Computed values

Crystal; Symmetry; Theory; Result
Al₃BN₄; P4̄3m; GGA-PBEsol; "unit cell volume 73.86 Å³; number of atoms in the cell 8"
TaMn₂Na₂Se₆; C2/m; r2SCAN meta-GGA; "unit cell volume (22 atoms) 518.1 Å³; volume per atom 23.55 Å³"
ZnNaN; Pmn2₁; r2SCANh; "unit cell volume (6 atoms) 83.94 Å³; volume per atom 13.99 Å³"
Au₅Mg₂P₂; P4/mmm; HSE06 hybrid DFT; "unit cell volume 160.6 Å³; number of formula units Z 1"
TiHg; P4/nmm; HSE06 hybrid DFT; "unit cell volume 75.87 Å³; number of atoms in the cell 4; volume per atom 18.97 Å³"
SiSn; P3m1; GGA-PBEsol; "unit cell volume 538.3 Å³; number of formula units Z 10; volume per atom 26.91 Å³"
RhCaGeSi₂; I4mm; SCAN+rVV10; unit cell volume (10 atoms) 175.0 Å³
LuO₂; P4/nmm; r2SCAN meta-GGA; "unit cell volume (Z = 2) 64.20 Å³; volume per atom 10.70 Å³"
Zn₂FeO₃; C2/c; PBE+U; unit cell volume (Z = 4) 248.4 Å³
VMn₂Se₃; P2₁/m; r2SCAN+rVV10; "unit cell volume 256.2 Å³; number of formula units Z 2"
AuAgCaGeS₂Se₂; C2; r2SCAN meta-GGA; unit cell volume (Z = 2) 398.5 Å³
Ca4Zr3Ta2F30; C2/m; PBE0; "unit cell volume 1551 Å³; number of formula units Z 2"
Cu₂Se; P4₃2₁2; r2SCAN+rVV10; "unit cell volume 192.8 Å³; number of atoms in the cell 12"
MoSSe; P-6m2; PBE+D3(BJ); "unit cell volume 110.5 Å³; number of atoms in the cell 6; volume per atom 18.41 Å³"
TiCs₂I₅; I4mm; r2SCAN+U+rVV10; "unit cell volume (Z = 2) 766.2 Å³; volume per atom 47.89 Å³"
Sn₂InPt₂NiCe₃; Amm2; r2SCAN meta-GGA; "unit cell volume 405.2 Å³; number of atoms in the cell 18"